[r²SCAN] Sc2Fe (P-1) (remark: the magnetic order is undecided): M_tot per f.u. = 0.00 Bohr magnetons
[GGA-PBE] FeAgGa2 (#38) (remark: another spin order may be lower): M_tot per f.u. = 2.27 Bohr magnetons